MgTi2Rh2Sn2 (space group #122); r2SCAN meta-GGA; calculated Kane parameter E_p for the transition across the lowest direct bandgap 0.01 eV
KZnP (space group #194); r2SCAN+rVV10; calculated Kane parameter E_p for the transition across the lowest direct bandgap 4.64 eV
NaAsS2 (space group #6); r2SCAN+rVV10; calculated Kane parameter E_p for the transition across the lowest direct bandgap 1.85 eV; calculated energy of the absorption threshold above the fundamental gap 0.03 eV
LuAuO2 (space group #166), gap: HSE06, wavelength: 589, thickness: 500; r2SCAN+rVV10; calculated Kane parameter E_p for the transition across the lowest direct bandgap 5.72 eV